Simulation summary

compound, symmetry, system, functional, remark, result
polar orthorhombic ZrO2, -, V_Zr, r2SCAN with HSE06 band edges, further charges may be stable, transition level ε(4-/2-) measured from the VBM 1.82 eV; transition level ε(4-/2-) measured down from the CBM 3.67 eV
zinc-blende SiGe, #216, "F_i-Ga_Si pair, ordered mixed crystal", DFT (r2SCAN), Ga_Si–F_i(0) can rearrange into a lower defect; Ga_Si–F_i can rearrange into a lower defect, transition level ε(2-/0) measured from the VBM 0.52 eV